DFT results

r2SCAN predicts that Cr1 N4 Na2 V1 (I-4) has a total magnetic moment per formula unit of 1.00 μB.
r2SCAN gives Cd1 Sn1 Sr1 (P-62m) a magnetic moment of 0.00 μB/formula unit.
r2SCAN predicts that Ge1 Mn2 Rh3 (Cmmm) has a net moment of 9.39 μB/formula unit.
r2SCAN gives Ba1 H6 Li2 Ra1 (P6_3/mmc) a net moment of 0.00 μB/formula unit.